compound; symmetry; system; method; remark; mean electron effective mass [m_e]; lab value
Li2Sr2AsPO8; Amm2; -; M11-L; -; 0.59; -
UTl2Sb2S6; P-1; -; r2SCAN+rVV10; -; 16.00; -
C12H12S4; P21/c; under 2 GPa; r2SCAN+D4; -; 9.19; -
CoCeLi2H8; P-3m1; -; DFT (r2SCAN); -; 0.79; -
ordered AgAlSTe0.5Se0.5; P1; -; DFT (PBEsol); -; 0.16; -
MnC4N6; P42/mnm; -; DFT (r2SCAN); -; 3.60; -
CoNa3H6; Pnma; -; DFT (r2SCAN); -; 0.84; -
Dy2NdK3O6; C2/m; -; DFT (r2SCAN); -; 0.71; -
C22F14; P21/c; (010)-plane biaxial strain: -1%; HSE12; -; 2.83; -
LiLa2CuO2S2; P-4m2; -; TASK; doubtful; 0.73; -
GdSmO2Se; P3m1; -; DFT (r2SCAN); -; 0.78; -
NpPaK2N4; P2/m; -; DFT (r2SCAN); -; 3.30; -
BaCaHgSb2; Cmc21; -; r2SCAN+rVV10; -; 0.29; -
C8H12CuN2O8S2; P21/c; -; r2SCAN+rVV10; -; 23.00; -
UBa2K3S6; C2/m; -; r2SCAN+rVV10; -; 11.00; -
CoBaNaH6; F-43m; [110]–[001] shear strain: +1.12%; DFT (PBEsol); doubtful; 0.93; -
ordered Mg0.25Zn0.75Te; P3m1; -; vdW-DF-cx; -; 0.10; -
CdGdCsS3; Cmcm; -; r2SCAN+rVV10; -; 20.00; -
LuCaNaH6; P-6; (11-20)-plane biaxial strain: -0.8%; DFT (r2SCAN); -; 1.03; -
KGaSe2; C2/c; -; r2SCAN+rVV10; -; 0.25; -
ordered InSe0.5S2.5; P1; -; r2SCAN+D3(BJ); -; 0.44; -
HfTl2O3; P21/m; -; r2SCAN+rVV10; -; 0.30; -
ZrS3; Cmcm; uniaxial strain ∥ [001]: +0.5%; EV93; -; 0.81; -
Bi3OBr7; P3m1; -; r2SCAN+rVV10; -; 0.68; -
Cs2TeCl4Br2; I4/mmm; -; DFT (r2SCAN); -; 0.58; -
LaBaSb2Se6; P21/c; -; r2SCAN+rVV10; -; 0.52; -
Ag2BaF8; I422; -; hybrid DFT (HSE06); -; 3.68; -
CdGeN2; I-42d; -; DFT (r2SCAN); -; 0.15; -
MgCuO2; Cmme; -; DFT (r2SCAN); -; 1.10; -
ZnO; P3m1; -; vdW-DF3-opt1; -; 0.12; ZnO (P63mc): electron mass 0.28 m_e (density-of-states)
NpMnPbO5; P-1; -; r2SCAN+U; -; 3.70; -
Cs3Te2OF10; I4/mmm; -; DFT (r2SCAN); -; 10.00; -